Simulation summary

r²SCAN, for the best-conducting or the mean polarisation gives Sc$_2$SnC MAX phase a ħω at interband Im ε = 1 (best-conducting or mean polarization) of 0.56 eV and an energy ħω_pl of the lowest plasma resonance (highest-conductivity or mean polarisation) of 13.99 eV.
r²SCAN+rVV10, for the best-conducting or the mean polarisation predicts that Cs$_2$PtAu (#164) has a ħω at interband Im ε = 1 (best-conducting or mean polarization) of 0.98 eV and an energy ħω_pl of the lowest plasma resonance (highest-conductivity or mean polarisation) of 4.59 eV.
r²SCAN, for the best-conducting or the mean polarisation predicts that Mg$_2$PdSb (#225) has a ħω at interband Im ε = 1 (best-conducting or mean polarization) of 0.55 eV and an energy ħω_pl of the lowest plasma resonance (highest-conductivity or mean polarisation) of 13.36 eV.